Computed values

[r2SCAN+U] InV2O5 (space group #63): mean atomic volume = 12.1 Å³ per atom
[DFT-r2SCAN] La2CuN2 (space group #139): occupation n_5d per La atom = 1.7, EF-referenced center of mass of the occupied La 5d partial DOS = -2.91 eV, occupation n_4f per La atom = 0.2, EF-referenced center of mass of the occupied La 4f partial DOS = -2.52 eV, occupation n_3d per Cu atom = 9.4, EF-referenced center of mass of the occupied Cu 3d partial DOS = -3.97 eV
[DFT-HSE06] Nb4O9(O2) (space group #1): computed energy gap = 3.33 eV
[DFT-r2SCAN] Tb2Te3 (space group #70): E_form = -1.70 eV atom⁻¹
[r2SCAN+rVV10 and r2SCAN] CaLa2Te4 (space group #122): frequency ω of the strongest infrared-active mode = 103 cm⁻¹, integrated molar absorption coefficient of the strongest IR band = 422 km/mol, infrared intensity sum = 1974 km/mol, maximum polar LO phonon wavenumber = 190 cm⁻¹
[DFT-PBEsol] WTiSi2 (space group #99), lattice fixed to that of WMoSi2: intrinsic resistivity at 300 K = 16.3 uOhm cm
[r2SCAN+U] Mn3Sn(PO4)4 (space group #6): modulus of rigidity (G) = 41 GPa, Young's modulus (Y) = 94 GPa
[DFT-HSE06] CsCdAsSe3 (space group P21/c), Ba on Cs's site: (1+/1-) charge transition level above the VBM = 1.63 eV, (1+/1-) charge transition level below the CBM = 1.20 eV
[DFT-r2SCAN] NbIrSi (space group #62): imaginary part of the interband dielectric function at 3 eV = 19, imaginary part of the interband dielectric function at 5 eV = 11
[r2SCAN+rVV10] R-3m Bi(01-12) on P213 RuSi(100): shortest film–substrate distance = 2.79 angstrom, interface dipole Δ = -0.536 eV
[EAM (force field)] TaCo2Al (space group Fm-3m), -2.25% biaxial strain in the (001) plane: strain energy per atom = -3.332 meV/atom, mean biaxial stress (tension positive) = 2.025 GPa
[DFT-r2SCAN] DyPdGe (space group #44): E_form = -1.06 eV atom⁻¹
[DFT-r2SCAN] La3Rh2CuIn3 (space group P-62m): average QTAIM atomic volume of La = 22.3 Å³, average QTAIM atomic volume of Rh = 25.5 Å³, average QTAIM atomic volume of Cu = 18.3 Å³, average QTAIM atomic volume of In = 24.0 Å³
[r2SCAN+rVV10] Al(100)/HfN(100): work of separation = 1.86 J m-2, shortest film–substrate distance = 2.23 angstrom, ΔΦ (Al relative to HfN) = 2.28 eV
[HSE06+BSE] Si2H2Cl4 (space group #14): lowest direct exciton binding energy = 1.679 eV, energy of the first bright exciton = 4.109 eV, RI at 589 nm (incl. excitons) = 1.826
[DFT-r2SCAN] LaMgIn2Al (space group #119): imaginary part of the interband dielectric function at 3 eV = 17, imaginary part of the interband dielectric function at 5 eV = 5.4